Computed values

When NpSc2Ca3N6 [C2/m, No. 12] is calculated with DFT (r2SCAN), the mean atomic volume is 13.4 Å^3/atom.